Simulation summary

r²SCAN run on Pd3AuH [Pm-3m, No. 221] finished: unit cell volume = 64.65 Å³, number of formula units Z = 1
r²SCAN run on Sr3Sc4O9 [R3, No. 146] finished: unit cell volume (hexagonal axes) = 657.6 Å³, number of atoms in the cell = 48, volume per atom = 13.70 Å³
r2SCAN+rVV10 run on KC4 [Pmma, No. 51] finished: unit cell volume (Z = 2) = 114.0 Å³
PBEsol run on fluorite-type SrF2 finished: volume of the conventional unit cell (12 atoms) = 190.2 Å³
PBEsol run on Li2SiS3 [Cc, No. 9] finished: unit cell volume = 459.0 Å³, number of atoms in the cell = 24
PBE run on CsYCdSe3 [Cmcm] finished: cell volume (24 atoms) = 788.8 Å³
PBE+D3(BJ) run on NbPtTe4 [C2/m] finished: volume of the conventional unit cell (12 atoms) = 309.2 Å³
RPBE run on AuNiO2 [P63/mmc] (remark: doubtful) finished: volume of the unit cell = 96.87 Å³, number of formula units Z = 2
PBEsol+U run on MoOS [P4/nmm, No. 129] (remark: doubtful: it relaxed to a cell whose proportions differ from the given one's by over 8%) finished: volume of the unit cell = 85.32 Å³, number of formula units Z = 2
LDA run on FeRuRhGe [F-43m, No. 216] finished: volume of the unit cell (Z = 4) = 205.4 Å³, volume per atom = 12.84 Å³
PBE run on MgSiO3 [C2/m, No. 12] finished: volume of the unit cell = 207.8 Å³, number of formula units Z = 4
LDA run on Ge [P6/mmm, No. 191] finished: cell volume V = 17.92 Å³, number of atoms in the cell = 1
PBE run on Cs3RbPt2Cl12 [P-4m2, No. 115] finished: volume of the unit cell = 580.3 Å³, number of atoms in the cell = 18
r²SCAN run on SrMg2P2 [P-3m1, No. 164] finished: volume of the unit cell = 115.8 Å³, number of formula units Z = 1
PET-MAD-S 1.6+D3(BJ) (machine-learned potential) run on SrHfO3 [P4/mbm, No. 127] finished: cell volume (10 atoms) = 135.7 Å³
r²SCAN run on LaRuGe [P4/nmm, No. 129] finished: unit-cell volume = 133.2 Å³, number of atoms in the cell = 6
PBEsol run on V5Cr3 [P4/mmm] finished: unit cell volume = 97.29 Å³, number of atoms in the cell = 8, volume per atom = 12.16 Å³
PET-OMAD-S (machine-learned potential) run on CaC2 [I4/mmm, No. 139] finished: cell volume = 92.47 Å³, number of formula units Z = 2, volume per atom = 15.41 Å³
LDA run on Ru3Te2 [R32, No. 155] finished: unit cell volume (hexagonal axes, 15 atoms) = 287.8 Å³
PET-OMat-S (machine-learned potential) run on CrPd12 [Im-3, No. 204] (remark: not the ground state) finished: unit-cell volume (26 atoms) = 402.8 Å³
PBEsol run on HfTi2PdNi3P4 [Pm, No. 6] finished: volume of the conventional unit cell (Z = 1) = 152.8 Å³, volume per atom = 13.89 Å³
SevenNet-l3i5 (machine-learned potential) run on NaCuSe [P6_3/mmc, No. 194] finished: unit cell volume (Z = 2) = 122.1 Å³
PBEsol run on AgCu2Bi [Pmmn, No. 59] finished: unit cell volume (Z = 2) = 138.3 Å³
PET-OMat-S (machine-learned potential) run on DyRuAsO [P4/nmm] finished: volume of the conventional unit cell = 131.8 Å³, number of atoms in the cell = 8, volume per atom = 16.48 Å³
PET-MAD-S 1.6 (machine-learned potential) run on oP10-FeB4 finished: volume of the unit cell (Z = 2) = 70.84 Å³
PET-MAD-S 1.6 (machine-learned potential) run on wurtzite BP finished: volume of the conventional unit cell = 46.87 Å³, number of atoms in the cell = 4, volume per atom = 11.72 Å³
PBE+U run on Mn2CuF6 [P4_2/mnm, No. 136] finished: cell volume = 233.5 Å³, number of atoms in the cell = 18
HSE12 run on LaInSi2 [P-3m1] finished: cell volume = 187.9 Å³, number of formula units Z = 2
LDA run on YTi2Ir2 [Fmmm] finished: unit cell volume (20 atoms) = 367.3 Å³
LDA run on ZrIrCuAl [F-43m] finished: unit cell volume = 240.6 Å³, number of formula units Z = 4
PBEsol run on LaAgGa2Al [I-4m2, No. 119] finished: volume of the conventional unit cell (10 atoms) = 198.8 Å³
r2SCAN0+SOC run on Mg3CdSSeTe2 [Cm, No. 8] finished: unit cell volume = 463.8 Å³, number of formula units Z = 2